Computed values

Q: What does HSE06+SOC give for negative charge carriers (e⁻) in monoclinic Ge(TeO3)2 [P21/c, No. 14]?
A: The S (300 K, doping 1e+18 cm⁻³) is -688 μV/K, the S (300 K, doping 1e+19 cm⁻³) is -490 μV/K, the S (300 K, doping 1e+20 cm⁻³) is -294 μV/K and the S (300 K, doping 1e+21 cm⁻³) is -106 μV/K.

Q: What does HSE06 give for ilmenite-type ZnGeO3 [R-3]?
A: The theoretical widest DOS gap near the Fermi level EF is 4.423 eV and the theoretical energy gap between occupied and unoccupied states is 4.423 eV.

Task: estimate the r2SCAN+SOC result for negative charge carriers (e⁻) in triclinic ZnAu2(CN)8·8H2O [P-1, No. 2].
Answer: S (900 K, doping 1e+18 cm⁻³) -726 μV/K, S (900 K, doping 1e+19 cm⁻³) -528 μV/K, S (900 K, doping 1e+20 cm⁻³) -329 μV/K and S (900 K, doping 1e+21 cm⁻³) -128 μV/K

Q: What does a fit to the RPA's screening (on r2SCAN's bands) give for trigonal BaMgO2 [P3121, No. 152]?
A: The range-separation parameter μ is 1.31 Å⁻¹.

Q: What does r2SCAN give for tetragonal Sr5Ge3 [I4/mcm, No. 140]?
A: The density ρ is 4.14 g/cm3, the decomposition energy ΔEd (compound minus competing phases) is 7 meV per atom, the crystal binding energy relative to isolated atoms is 3.24 eV atom⁻¹ and the D(EF) is 0.25 per eV per atom.

Q: What does r2SCAN+rVV10 give for K2Cr2AsSe6 [C2/m]?
A: The effective density of states at the valence band edge at room temperature is 9.4e+19 cm^-3, the splitting between the top valence band and the next same-spin band is 0.40 eV and the energy spacing ΔE between the α- and β-spin valence-band tops is 0.25 eV.

Q: What does r2SCAN+rVV10 with HSE06 band edges give for Fm-3m NaBr(100) on I-42m Cu2CdGeSe4(001)?
A: The valence band lineup (film measured from the substrate) is -2.04 eV and the conduction band lineup (film measured from the substrate) is 2.47 eV.

Q: What does r2SCAN+rVV10 with HSE06 band edges give for Fm-3m CsF(100) on Fm-3m SrS(100)?
A: The valence band lineup (film measured from the substrate) is -3.91 eV and the conduction band lineup (film measured from the substrate) is 0.0180 eV.

Q: What does LDA give for Mg2SnSiAs4 [I-4]?
A: The average volume per atom is 24.7 Å³/atom.

Task: estimate the r2SCAN result for tetragonal NiPd4Cu4 [I4/mmm, No. 139].
Answer: average atomic basin volume of nickel from Bader analysis 11.1 Å^3, average atomic basin volume of palladium from Bader analysis 15.4 Å^3 and average atomic basin volume of copper from Bader analysis 11.1 Å^3

Task: estimate the r2SCAN+rVV10 result for monoclinic NiS6F2 [C2/m, No. 12].
Answer: mean combined spin moment of each Ni atom and the polarization it induces 2 μB

Q: What does r2SCAN+rVV10 give for triclinic C14H12O4 [P-1, No. 2]?
A: The average atomic basin volume of carbon from Bader analysis is 10.0 Å^3, the average atomic basin volume of hydrogen from Bader analysis is 4.9 Å^3 and the average atomic basin volume of oxygen from Bader analysis is 16.2 Å^3.

Task: estimate the r2SCAN result for Ag2CO3 [C2/c].
Answer: valence-band hole effective mass at an angle of 2° to a 0.83 m0, b-axis hole mass mh,b 1.9 m0 and hole eff. mass (2° from ab-plane normal) 41 m0

Q: What does HSE06 give for the (001) surface plane of monoclinic Sr6Si2O [P21/c, No. 14] (top layer half a plane of O, then 2 Sr, from the bulk band edges)?
A: The CBM depth below vacuum is 2.07 eV.

Q: What does r2SCAN+SOC give for MnAu2Zn [P4/mmm]?
A: The magnetic anisotropy constant K is 10.3 MJ/m³ and the magneto-crystalline anisotropy energy E_MCA is 4.1 meV per magnetic atom.

Q: What does HSE03 give for tantalum incorporated on the copper sublattice in η-carbide-type Ti4Cu2O (1-in-8 replacement)?
A: The total spin moment ms of the cell is 6.911 μB and the maximum atom-resolved spin moment is 0.544 μB.

Q: What does r2SCAN give for the (11-22) surface plane of AlB2-type magnesium diboride [P6/mmm, No. 191]?
A: The work function φ is 3.82 eV.

Task: estimate the r2SCAN+SOC result for p-type conduction in rhombohedral AgSn2TeS3 [R-3m, No. 166] (remark: The undoped crystal's own electrons and holes change the coefficient by 10 μV/K or more up to 10¹⁹ per cm³ at 300 K, up to 10²⁰ at 600 K and up to 10²¹ at 900 K, and the second set's often at heavier doping and lower temperature too. Those values, of which some even have their sign reversed, hang on the gap, and on giving electrons and holes the same relaxation time. r2SCAN usually makes a gap too narrow. HSE06 gives these bands a gap of 0.49 eV).
Answer: peak relaxation-time-normalized power factor at room temperature 17 ×10¹⁰ W/(m K² s), peak relaxation-time-normalized power factor at 600 K 26 ×10¹⁰ W/(m K² s) and peak relaxation-time-normalized power factor at 900 K 24 ×10¹⁰ W/(m K² s)

Task: estimate the r2SCAN result for the Mössbauer signal from 193Ir nuclei in orthorhombic Y6Ir2In [Immm, No. 71].
Answer: mean isomer shift δ with respect to metallic iridium 2.28 mm/s

Task: estimate the HSE06 result for triclinic Co(H3PO4)2(H2PO4)2 [P-1, No. 2].
Answer: theoretical energy gap 5.03 eV

Task: estimate the PBEsol+DMFT result for orthorhombic NiAu5Pd2 [C222, No. 21].
Answer: largest lasting magnetic moment of any d shell in the paramagnetic regime 0.797 μB and max. instantaneous d moment 1.039 μB

Task: estimate the r2SCAN+rVV10 with HSE06 band edges result for the α-Cr2O3(0001)/rhombohedral Fe2O3(0001) heterointerface.
Answer: valence band lineup (film measured from the substrate) 0.40 eV and conduction band lineup (film measured from the substrate) 1.50 eV

Task: estimate the HSEsol result for orthorhombic RuSi (ruthenium monosilicide) [Pnma, No. 62].
Answer: DOS near EF (about ±0.4 eV) 0.446 states/eV per atom

Task: estimate the r2SCAN result for tetragonal Ca4YZn5 [P4/mmm, No. 123].
Answer: main component Vzz of the EFG tensor at Y 2.66 ×10²¹ V/m² and yttrium electric field gradient (EFG) asymmetry parameter 0.00